formula & space group & functional & remark & net moment [μB/formula unit] \\
\hline
PbNi7Al16O32 & Cm & r²SCAN+U & - & 2.00 \\
GdV$_{6}$Pb$_{2}$Sn$_{4}$ & P6/mmm, #191 & PBE+U & another spin order may be lower & 6.94 \\
LiTiWCo$_{2}$As$_{3}$ & P3m1, #156 & r²SCAN & - & 0.00 \\
Zr$_{2}$SbO$_{3}$ & P4/nmm, #129 & r²SCAN & - & 0.00 \\
tetragonal Pt$_{3}$Al & P4/mbm, #127 & r²SCAN & - & 0.00 \\
spinel cobalt chromite & - & HSEsol & - & 3.00 \\
Mg$_{32}$Rh$_{31}$Si$_{32}$P & Cm, #8 & r²SCAN & - & 0.00 \\
ZnAs2O4 & P42/mbc & HSE06 & - & 0.00 \\
Na2ZnPbSn4 & P1 & r²SCAN & - & 0.00 \\
Cs2MnHF5 & I4mm & GGA-PBE & another spin order may be lower & 3.00 \\
Cs2NpO4 & I4/mmm & r²SCAN+U & - & 0.00 \\
SrGe$_{2}$Br$_{6}$ & P2$_{1}$2$_{1}$2$_{1}$, #19 & r²SCAN+rVV10 & - & 0.00 \\
Ca$_{5}$Si$_{2}$Sb & I4/mcm, #140 & GGA-PBEsol & - & 0.00 \\
Mg$_{3}$In$_{2}$Cl$_{8}$ & C2/m, #12 & r²SCAN+rVV10 & - & 0.00 \\
AlB2-type NbB2 & P6/mmm & r²SCAN & - & 0.00 \\
Mn4Al11 & P-1 & GGA-PBE & - & 1.00 \\
V2Pd3Au3 & Fmmm & GGA-PBEsol & another spin order may be lower & 5.18 \\
ZnPtO$_{2}$ & Pmn2$_{1}$, #31 & r²SCAN & - & 0.00 \\
CdInAlSe4 & I-4 & r²SCAN+rVV10 & - & 0.00 \\
Ag$_{2}$TeS$_{2}$ & C2/m, #12 & r²SCAN+rVV10 & - & 0.00 \\
TlCrMo$_{2}$O$_{8}$ & Pnma, #62 & r²SCAN+U & the magnetic order is undecided & 0.00 \\
Tl$_{2}$Cu(SeO$_{3}$)$_{2}$ & C2/m, #12 & r²SCAN+rVV10 & - & 0.00 \\
lead manganese tungstate & Fm-3m, #225 & r²SCAN+U & - & 0.00 \\
ErRh3C & Pm-3m & r²SCAN & 4f moments left out & 0.00 \\
Sc$_{6}$Ir$_{2}$B & P4$_{2}$/mmc, #131 & r²SCAN & - & 0.00 \\
Tb$_{2}$SiO$_{5}$ & P2$_{1}$/c, #14 & r²SCAN & 4f moments left out & 0.00 \\
SrCa$_{4}$O$_{5}$ & I4/m, #87 & r²SCAN+rVV10 & - & 0.00 \\
NiPt$_{3}$O$_{4}$ & Cmmm, #65 & r²SCAN+U & the magnetic order is undecided & 1.54 \\
Ag$_{3}$Cd$_{2}$ & P-3m1, #164 & r²SCAN & - & 0.00 \\
Nb$_{5}$Pt$_{3}$B & P6$_{3}$/mcm, #193 & r²SCAN & - & 0.00 \\
MgPb2 & P-3m1 & r²SCAN & - & 0.00 \\
nickel metavanadate & R3, #146 & r²SCAN+U & - & 0.00 \\